First-principles data

formula, space group, method, remark, B/G ratio, vl [km/s], transverse sound velocity [km/s], Debye-averaged speed of sound [km/s], Debye temperature (ΘD) [K], minimum lattice thermal conductivity [W m⁻¹ K⁻¹]
TiGeSe3, Pnma, r²SCAN+rVV10, -, 1.64, 3.15, 1.83, 2.03, 210, 0.46
NbVCSe2, P3m1, r²SCAN+rVV10, "metallic, and in good metals electrons carry most of the heat", 1.48, 4.55, 2.71, 3.01, 354, 0.87
MnTiS3, R-3, r²SCAN, -, 1.95, 6.08, 3.36, 3.74, 421, 1.0
Cu3O2(PO4), Cmc21, r²SCAN, -, 1.51, 4.79, 2.84, 3.15, 415, 1.1
Zn2TaMoO6, P21/m, r²SCAN+U, -, 2.35, 6.37, 3.32, 3.71, 498, 1.5
MnV4S8, P63/mmc, r²SCAN, -, 1.29, 5.61, 3.46, 3.82, 441, 1.0
calcium triphosphide (CaP3), C2/m, r²SCAN, -, 2.02, 5.88, 3.21, 3.58, 390, 0.92
(H3O)Ag(HSO4)2, P21/c, r²SCAN+rVV10, -, 2.58, 4.03, 2.04, 2.29, 314, 0.96
Sc3Se2S, Immm, r²SCAN, "metallic, and in good metals electrons carry most of the heat", 1.81, 5.82, 3.28, 3.65, 404, 0.95
Ag5In, C2/m, r²SCAN, "metallic, and in good metals electrons carry most of the heat", 3.81, 3.61, 1.59, 1.79, 204, 0.55
Zr2Ta3Ga4, P21/c, r²SCAN, "metallic, and in good metals electrons carry most of the heat", 1.68, 5.25, 3.02, 3.36, 384, 0.93
Ca2PdCuN, P4/mmm, r²SCAN, "metallic, and in good metals electrons carry most of the heat", 1.76, 5.37, 3.05, 3.40, 387, 0.94
MgPt2Ga2, Pmmn, r²SCAN, "metallic, and in good metals electrons carry most of the heat", 3.51, 4.09, 1.86, 2.10, 244, 0.66
Sc6AlAs2, P-62m, r²SCAN, "metallic, and in good metals electrons carry most of the heat", 1.65, 6.07, 3.52, 3.91, 421, 0.96
Ba3SeO6, R-3, r²SCAN, -, 4.18, 4.77, 2.03, 2.30, 272, 0.78
Ti5NbZn4, P4/mmm, r²SCAN, "metallic, and in good metals electrons carry most of the heat", 2.76, 5.25, 2.59, 2.91, 345, 0.92